Simulation summary

formula  symmetry  method  result
orthorhombic magnesium cadmium sulfide (Mg2CdS3)  Fdd2, No. 43  r2SCAN  (∂E_g/∂T)_V at 300 K -0.78 meV/K; fixed-lattice el-ph contribution to ΔE_g(ZPR) -183 meV; constant-volume vibrational band-gap renormalisation at 300 K -351 meV
cubic Mg2Ge  -  r2SCAN  (∂E_g/∂T)_V at 300 K -0.17 meV/K; fixed-lattice el-ph contribution to ΔE_g(ZPR) -38 meV; constant-volume vibrational band-gap renormalisation at 300 K -71 meV
tetragonal SnMg2SiP4  I-4, No. 82  r2SCAN  slope of E_g(T) at 300 K from lattice expansion alone 0.00 meV/K; ΔE_g from zero-point lattice expansion 4 meV; lattice-expansion term of the band-gap renormalisation at 300 K 4 meV
BiRuS  P21/c  r2SCAN  slope of E_g(T) at 300 K from lattice expansion alone -0.05 meV/K; ΔE_g from zero-point lattice expansion -8 meV; lattice-expansion term of the band-gap renormalisation at 300 K -18 meV